Crystal  Space group  Method  Result
intermetallic HfIr  No. 123  HSE06 hybrid DFT  cell volume 34.55 Å³; number of formula units Z 1
hafnium tantalum nitride HfTa3N4  No. 12  r2SCAN meta-GGA  cell volume (16 atoms) 177.0 Å³
MnO2  I4/m  r2SCAN+U  cell volume 270.2 Å³; number of formula units Z 8
PbHfO3  R-3c  DFT (PBEsol)  cell volume (hexagonal axes, Z = 6) 413.9 Å³; volume per atom 13.80 Å³